DFT results

| Formula | Space group | System | Functional | Remark | Defect's acceptor level, above the valence-band top [eV] | Defect's deepest level, from the nearer band edge [eV] |
|---|---|---|---|---|---|---|
| tetragonal ordered InSb0.5As0.5 | P-4m2 | silicon dopant on an antimony site | a hydrogen-like model (on r2SCAN+rVV10's band mass) | a hydrogen-like estimate | 0.04 | 0.04 |
| trigonal ordered ZnTe0.8Se0.2 | P3m1 | silver dopant on a zinc site | r2SCAN+rVV10, against HSE06's band edges | with a trapped carrier that spread in a larger cell | 0.67 | 0.67 |